DFT results

monoclinic ZnN6 [P21/c], uniaxial [010] strain of -1.5% / r²SCAN+D3(BJ) / lowest zone-center optical phonon frequency (negative if imaginary) 35.00 cm^-1
rhombohedral lithium hexafluoroarsenate (LiAsF6) [R-3], native lithium interstitial (Li_i) / r²SCAN with HSE06 band edges (remark: further charges may be stable) / ZPL for capture of a valence-band hole (initial charge state 0) 6.42 eV / lattice relaxation energy for hole capture by the 0 charge state 2.39 eV / mean phonon energy Eph for capture of a hole by the 0 charge state 64 meV / lower limit of the Huang-Rhys parameter for hole capture at q = 0 37.5 / classical hole capture barrier (q = 0) 1.70 eV / Eem (radiative h⁺ capture, initial charge 0) 4.03 eV